orthorhombic MnS5Sr2U (Cmc21, orthorhombic) | r2SCAN | convex hull distance ΔE_hull: 25 meV per atom | cohesive energy (E_coh): 4.95 eV atom⁻¹ | mass per unit volume: 4.74 g/cc | E_form (SOC): -1.947 eV atom⁻¹
monoclinic MnSO4·H2O (C2/c, monoclinic) | r2SCAN+U | Néel temperature TN: 15 K | mean-field transition temperature TMF: 23 K | Weiss temperature: -25 K | width of the magnon spectrum: 2.5 meV | maximum magnon velocity v_max: 1.2 km/s | min. magnon speed: 0.77 km/s; vs observed: Néel temperature = 15.8 K, Curie-Weiss temperature = -26 K (powder, magnetic susceptibility)